r2SCAN gives Mn$_{4}$O$_{3}$F$_{5}$ in Imm2 a total spin moment per formula unit of 0.00 μB.

r2SCAN gives HfMn6Sn6 in P6/mmm (remark: other calculations of this phase find no net moment) a magnetic moment per formula unit of 14.09 μB.